First-principles data

## InSe3Y4 (I4/mmm), point defect P(Se) (site 2 of 2), sublattice concentration 1/15
DFT (r2SCAN) results
a: 5.890 Å
lattice parameter c: 11.79 Å
average bond length at the dopant site (6 nearest neighbors): 2.838 Å
relative variation of the volume per atom: -0.172 %